Simulation summary

SevenNet-0 (machine-learned potential) predicts that Al3TiO6 (R3) has a unit-cell volume (hexagonal axes) of 278.6 Å³ and a number of atoms in the cell of 30.

r2SCAN+D3(BJ) predicts that Ga2SeS4 (C2/m) has a unit-cell volume of 309.3 Å³ and a number of formula units Z of 2.

hybrid DFT (HSE06) predicts that Zn3Te2Se (Immm) has a unit-cell volume (12 atoms) of 265.6 Å³.

GFN1-xTB (tight binding) predicts that Ga3YN4 (Pm) (remark: doubtful: it relaxed to a cell whose proportions differ from the given one's by over 8%) has a unit-cell volume of 96.57 Å³ and a number of formula units Z of 1.

hybrid DFT (HSE06) gives Ga3BN2 (P21/c) a unit-cell volume of 363.8 Å³ and a number of atoms in the cell of 24.

DFT (r2SCAN) gives In4Se5S (P1) a unit-cell volume of 296.3 Å³ and a number of formula units Z of 1.

BLYP predicts that sodium orthotantalate (Na3TaO4) (C2/m) has a unit-cell volume (16 atoms) of 201.7 Å³.

DFT (LDA) predicts that orthorhombic bismuth sulfide has a unit-cell volume of 470.0 Å³ and a number of atoms in the cell of 20.

hybrid DFT (HSE06) predicts that W2SrO6 (Pnma) has a unit-cell volume of 474.1 Å³, a number of atoms in the cell of 36 and a volume per atom of 13.17 Å³.

DFT (r2SCAN) gives BaPoO3 (R3c) a unit-cell volume (hexagonal axes, Z = 6) of 524.7 Å³.

DFT (r2SCAN) gives CeNdN2 (R-3m) a unit-cell volume (hexagonal axes) of 199.7 Å³, a number of formula units Z of 3 and a volume per atom of 16.64 Å³.

r2SCAN+rVV10 gives AlBe2CuTe4 (I-42m) a unit-cell volume of 396.5 Å³, a number of atoms in the cell of 16 and a volume per atom of 24.78 Å³.

Stillinger-Weber (force field) gives Cd6Te5Se (Cm) a unit-cell volume (Z = 2) of 788.9 Å³ and a volume per atom of 32.87 Å³.

DFT (r2SCAN) gives AgRuLa2 (Amm2) a unit-cell volume of 210.5 Å³, a number of atoms in the cell of 8 and a volume per atom of 26.31 Å³.

GAM predicts that Li4Cu5 (I4/mmm) has a unit-cell volume of 250.2 Å³, a number of atoms in the cell of 18 and a volume per atom of 13.90 Å³.

DFT (r2SCAN) predicts that Au5W (Cmmm) has a unit-cell volume (12 atoms) of 206.7 Å³.